Calculated properties

crystal & symmetry & method & result \\
\hline
monoclinic AlNiCu2S4 & C2 & DFT (r2SCAN) & energy above the ground-state hull 32 meV atom⁻¹; cohesive energy of the solid 4.13 eV per atom; N(E_F) 0.40 per eV per atom; bare Sommerfeld coefficient 7.52 mJ/(mol K²); D_calc 3.97 g/cm^3 \\
orthorhombic Al3Ti5 & Cmmm & DFT (r2SCAN) & energy above the ground-state hull 43 meV atom⁻¹; cohesive energy of the solid 4.60 eV per atom; N(E_F) 0.69 per eV per atom; bare Sommerfeld coefficient 13.04 mJ/(mol K²); D_calc 4.06 g/cm^3 \\
Zr2Fe3Al & P63/mmc & DFT (r2SCAN) & energy above the ground-state hull 0.0 meV atom⁻¹; cohesive energy of the solid 5.14 eV per atom; N(E_F) 0.57 per eV per atom; bare Sommerfeld coefficient 8.10 mJ/(mol K²); D_calc 6.83 g/cm^3 \\
CaIrAl4 & Pmma & DFT (r2SCAN) & energy above the ground-state hull 39 meV atom⁻¹; cohesive energy of the solid 4.58 eV per atom; N(E_F) 0.24 per eV per atom; bare Sommerfeld coefficient 3.42 mJ/(mol K²); D_calc 5.06 g/cm^3; formation enthalpy with spin-orbit coupling -0.646 eV per atom \\
Fe4Al3B2 & P4/mmm & DFT (r2SCAN) & energy above the ground-state hull 41 meV atom⁻¹; cohesive energy of the solid 4.89 eV per atom; N(E_F) 0.30 per eV per atom; bare Sommerfeld coefficient 6.39 mJ/(mol K²); D_calc 5.98 g/cm^3 \\
orthorhombic AlFe14Mn & Cmmm & DFT (r2SCAN) & energy above the ground-state hull 37 meV atom⁻¹; cohesive energy of the solid 4.52 eV per atom; N(E_F) 0.69 per eV per atom; bare Sommerfeld coefficient 26.1 mJ/(mol K²); D_calc 7.50 g/cm^3 \\
UNi4Zn & F-43m & DFT (r2SCAN) & energy above the ground-state hull 0.0 meV atom⁻¹; cohesive energy of the solid 4.52 eV per atom; N(E_F) 1.06 per eV per atom; bare Sommerfeld coefficient 15.00 mJ/(mol K²); D_calc 11.2 g/cm^3; formation enthalpy with spin-orbit coupling -0.295 eV per atom \\
tetragonal RhMn4Hf5 & P4/mmm & DFT (r2SCAN) & energy above the ground-state hull 88 meV atom⁻¹; cohesive energy of the solid 5.24 eV per atom; N(E_F) 0.71 per eV per atom; bare Sommerfeld coefficient 16.8 mJ/(mol K²); D_calc 12.19 g/cm^3; formation enthalpy with spin-orbit coupling -0.229 eV per atom \\